DFT results

Within r2SCAN+rVV10, InGeTe (space group R$\bar{3}$m) is found to have a mean free path above which phonons carry half of the heat at 300 K (Boltzmann transport, r²SCAN) of 85.0 nm and a 4ph scattering rate Γ$_{4ph}$ normalised by the total rate for heat-carrying modes at 300 K (BTE with r2SCAN force constants) of 17.4 %.